[r²SCAN] SrAl2H2 [No. 164]: total magnetic moment per atom = 0.00 μB/atom